Q: What does r2SCAN give for GdNiAl in P-62m, hexagonal?
A: The total magnetic moment is 7.35 μB per formula unit.